Computed values

* post-perovskite MgSiO3: r²SCAN, harmonic ω_upper/ω_lower of the lowest phonon gap (r2SCAN, 1 if none) 1, DFT-r2SCAN zero point energy 90.9 meV/atom, r²SCAN-calculated S_vib at 298 K 56.5 J/(mol K); vs experiment: MgSiO3 (phase not stated): standard entropy = 67.78 J/(mol K) (298 K)
* Rh4BiGd3O14 (space group R-3m, No. 166): DFT (r2SCAN) ΔE_hull 0.0 meV/atom, cohesive energy E_c 5.43 eV per atom, electronic DOS g(E_F) 0.20 per eV per atom, unrenormalised electronic heat capacity coefficient 10.6 mJ/(mol K²), crystallographic density D_x 8.23 g/cm3, spin-orbit-corrected formation energy per atom -1.958 eV per atom
* Al2In2AsSb3 (space group P-4m2, No. 115): DFT (PBEsol) lowest q = 0 optical phonon frequency ν_opt (minus sign if imaginary) 30.13 cm⁻¹, average linear thermal expansion coefficient at 300 K 4.527 ppm/K, Grüneisen parameter at 300 K 0.537, C_p at 300 K 188.00 J/(mol K), S at 298.15 K 302.00 J/(mol K)
* CoNb3Hf3Sb2 (space group P-62m, No. 189): PBEsol+DMFT coefficient of the T-linear term in the electronic heat capacity 10.809 mJ/(mol K²)
* OsSiTe (space group Pmn21), element: Te: a learned potential, harmonic, at constant volume, on a structure that the potential relaxed and DFT didn't harmonic phonon heat capacity at 298 K calculated with a machine-learned potential 67.5 J/(mol K)
* NiMnP4 (space group P2/m, No. 10): PBEsol+DMFT coefficient of the T-linear term in the electronic heat capacity 4.128 mJ/(mol K²)
* Sc2Se3 (space group Fddd): DFT (r2SCAN) vibrational entropy at 50 K 15.5 J/(mol K), vibrational entropy at 100 K 55.5 J/(mol K), vibrational entropy at 200 K 122.5 J/(mol K), vibrational entropy at 298 K 168.0 J/(mol K), vibrational entropy at 600 K 252.5 J/(mol K), vibrational entropy at 1000 K 315.5 J/(mol K)
* Ga3Pt3Y (space group R-3, No. 148): DFT (r2SCAN) ΔE_hull 80 meV/atom, cohesive energy E_c 5.11 eV per atom, electronic DOS g(E_F) 0.24 per eV per atom, unrenormalised electronic heat capacity coefficient 3.99 mJ/(mol K²), crystallographic density D_x 11.87 g/cm3, spin-orbit-corrected formation energy per atom -0.851 eV per atom
* TiFe4Ir (space group F-43m), -2.4% uniaxial strain along [001]: PBEsol+DMFT coefficient of the T-linear term in the electronic heat capacity 109.50 mJ/(mol K²)
* HfNi4S4 (space group I-42m): PBEsol+DMFT coefficient of the T-linear term in the electronic heat capacity 59.355 mJ/(mol K²)
* NiCuSrP2 (space group F222, No. 22), I-4m2 ordering: PBEsol+DMFT coefficient of the T-linear term in the electronic heat capacity 4.505 mJ/(mol K²)
* Pd4Ca4Ge3 (space group C2/c, No. 15): DFT (r2SCAN) ΔE_hull 0.0 meV/atom, cohesive energy E_c 4.15 eV per atom, electronic DOS g(E_F) 0.37 per eV per atom, unrenormalised electronic heat capacity coefficient 9.5 mJ/(mol K²), crystallographic density D_x 5.92 g/cm3
* Mg5SrGe3 (space group Cmcm, No. 63): DFT (r2SCAN) ΔE_hull 65 meV/atom, cohesive energy E_c 2.83 eV per atom, electronic DOS g(E_F) 0.03 per eV per atom, unrenormalised electronic heat capacity coefficient 0.63 mJ/(mol K²), crystallographic density D_x 3.42 g/cm3
* In2AsSb (space group Pmm2): DFT (PBEsol) lowest q = 0 optical phonon frequency ν_opt (minus sign if imaginary) 32.49 cm⁻¹, average linear thermal expansion coefficient at 300 K 4.537 ppm/K, Grüneisen parameter at 300 K 0.514, C_p at 300 K 96.24 J/(mol K), S at 298.15 K 169.52 J/(mol K)
* La7As5P (space group Cmcm, No. 63): r²SCAN+rVV10 ΔE_hull 35 meV/atom, cohesive energy E_c 5.39 eV per atom, electronic DOS g(E_F) 0.39 per eV per atom, unrenormalised electronic heat capacity coefficient 12.1 mJ/(mol K²), crystallographic density D_x 5.88 g/cm3
* HfVAl (space group Amm2): DFT (r2SCAN) ΔE_hull 35 meV/atom, cohesive energy E_c 5.19 eV per atom, electronic DOS g(E_F) 0.73 per eV per atom, unrenormalised electronic heat capacity coefficient 5.16 mJ/(mol K²), crystallographic density D_x 8.27 g/cm3, spin-orbit-corrected formation energy per atom -0.322 eV per atom